First-principles data

With r2SCAN, we obtain for Y2HfCo9 (R-3m) a net magnetic moment μ of 1.0 μB/atom.
Calculations on an Al-for-Zn substitution in ordered ZnTe0.5Se0.5 (R3m, no. 160) (3a position with (x, y, z) = (0, 0, 0)) with r2SCAN+rVV10 with HSE06 band edges yield a transition level ε(+/0) measured from the VBM of 1.53 eV and a donor ionization energy (+/0) of 0.02 eV.
Calculations on YPtAu4 (F-43m, no. 216) with r2SCAN yield a cell volume per atom of 19 Å³/atom.
With r2SCAN, we obtain for Sc2Ni3Ru (P63/mmc, no. 194) a net magnetic moment μ of 0.1 μB/atom.